Simulation summary

CsCl-type CoTi / HSE06+D3 / Ti spin moment: 0.47 μB / Co spin moment: 1.70 μB